First-principles data

orthorhombic thallium(I) bromide (TlBr) in No. 63 was studied in r2SCAN+rVV10, where its layer thickness between outermost atomic planes equals 3.50 angstrom, its bulk interlayer spacing equals 6.11 angstrom and its minimum interlayer atom–atom distance equals 3.63 angstrom.
NiCoMnTe3 in P21/m was studied in r2SCAN+rVV10, where its layer thickness between outermost atomic planes equals 3.76 angstrom, its bulk interlayer spacing equals 6.66 angstrom and its minimum interlayer atom–atom distance equals 3.76 angstrom.